DFT results

Compound, Symmetry, Method, Result
InSn, "C2/m, No. 12", MACE-MPA-0 (machine-learned potential), unit cell volume (Z = 2) 109.5 Å³
Ca2N2Ru, "I4/mmm, No. 139", r²SCAN-L, unit-cell volume (10 atoms) 158.7 Å³; volume per atom 15.87 Å³
Ba2O6SrW, "Fm-3m, No. 225", HSE06, cell volume V 635.4 Å³; number of atoms in the cell 40; volume per atom 15.89 Å³
UB2, P6/mmm, LDA, unit cell volume 31.59 Å³; number of atoms in the cell 3
dilithium peroxide, "P-6m2, No. 187", HSE06, cell volume V 32.80 Å³; number of formula units Z 1
Ti2O3, Ia-3, r²SCAN, unit cell volume 856.7 Å³; number of atoms in the cell 80
CdS2Zn, "Cm, No. 8", Stillinger-Weber (force field), volume of the unit cell 354.7 Å³; number of formula units Z 4
Cd3KNa2P3, "P63/mcm, No. 193", r²SCAN, cell volume V (Z = 2) 443.5 Å³
CsYCdSe3, Cmcm, r²SCAN+rVV10, unit cell volume 745.2 Å³; number of atoms in the cell 24
B8Cd12Ge17O58, "P-4, No. 81", HSE06+D3, unit cell volume 1035 Å³; number of formula units Z 1; volume per atom 10.89 Å³
AlCHfW, "P-6m2, No. 187", PBEsol, unit cell volume (8 atoms) 115.5 Å³
CGa2NiTi3, "Fd-3m, No. 227", r²SCAN, unit-cell volume 1462 Å³; number of atoms in the cell 112